Computed values

| Formula | Symmetry | Theory | Electronic band gap at the r2SCAN+SOC level [eV] |
|---|---|---|---|
| GeTe₂F₁₂ | #58 | r²SCAN + spin-orbit coupling | 5.63 |
| CaMg₂TeO₆ | #146 | r²SCAN + spin-orbit coupling | 3.86 |